Calculated properties

Formula	Space group	System	Functional	Result	experiment
C2 Cr1 Ti1	R-3m	-	PBEsol	lowest zone-center optical phonon frequency (negative if imaginary) 176.9 1/cm; direction-averaged CLTE at 300 K 7.581 ppm/°C; in-plane (⊥ c) coefficient of linear thermal expansion at 300 K 9.819 ppm/°C; linear thermal expansivity along c at 300 K 3.104 ppm/°C; Grüneisen γ(300 K) 2.140; isobaric heat capacity Cp at T = 300 K 71.80 J/(mol K)	-
NiAs-type PtSn	P6₃/mmc	P = 4 GPa	PBEsol	lowest zone-center optical phonon frequency (negative if imaginary) 83.42 1/cm; direction-averaged CLTE at 300 K 7.873 ppm/°C; in-plane (⊥ c) coefficient of linear thermal expansion at 300 K 8.437 ppm/°C; linear thermal expansivity along c at 300 K 6.747 ppm/°C; Grüneisen γ(300 K) 1.901; isobaric heat capacity Cp at T = 300 K 49.38 J/(mol K)	PtSn (P63/mmc) at ambient pressure: heat capacity 50.2 J/(mol K) (298.15 K)
LiZnP	F-43m	-	PET-OMAD-S (machine-learned potential)	lowest zone-center optical phonon frequency (negative if imaginary) 236.8 1/cm; direction-averaged CLTE at 300 K 16.77 ppm/°C; Grüneisen γ(300 K) 1.452; isobaric heat capacity Cp at T = 300 K 66.45 J/(mol K); entropy (298.15 K) 73.74 J/(mol K)	-
Ru2 Si2 Y1	I4/mmm	-	PET-OMAD-S (machine-learned potential)	lowest zone-center optical phonon frequency (negative if imaginary) 134.5 1/cm; direction-averaged CLTE at 300 K 8.025 ppm/°C; Grüneisen γ(300 K) 1.569; isobaric heat capacity Cp at T = 300 K 111.40 J/(mol K); entropy (298.15 K) 133.70 J/(mol K)	-
ilmenite-type magnesium metastannate (MgSnO3)	R-3	-	PET-OMAD-S (machine-learned potential)	lowest zone-center optical phonon frequency (negative if imaginary) 148.8 1/cm; direction-averaged CLTE at 300 K 7.802 ppm/°C; Grüneisen γ(300 K) 1.226; isobaric heat capacity Cp at T = 300 K 95.90 J/(mol K); entropy (298.15 K) 84.70 J/(mol K)	-
LaHg2	P6/mmm	-	PBEsol	lowest zone-center optical phonon frequency (negative if imaginary) 47.33 1/cm; direction-averaged CLTE at 300 K 21.62 ppm/°C; in-plane (⊥ c) coefficient of linear thermal expansion at 300 K 8.932 ppm/°C; linear thermal expansivity along c at 300 K 47.00 ppm/°C; Grüneisen γ(300 K) 2.217; isobaric heat capacity Cp at T = 300 K 78.60 J/(mol K)	-
Al3 Co1	P4/mmm	-	PBEsol	lowest zone-center optical phonon frequency (negative if imaginary) 102.1 1/cm; direction-averaged CLTE at 300 K 14.24 ppm/°C; Grüneisen γ(300 K) 1.762; isobaric heat capacity Cp at T = 300 K 91.88 J/(mol K); entropy (298.15 K) 99.24 J/(mol K)	-
half-Heusler ScNiSb	F-43m	-	PBEsol	lowest zone-center optical phonon frequency (negative if imaginary) 204.4 1/cm; direction-averaged CLTE at 300 K 9.732 ppm/°C; Grüneisen γ(300 K) 1.596; isobaric heat capacity Cp at T = 300 K 70.65 J/(mol K); entropy (298.15 K) 89.85 J/(mol K)	-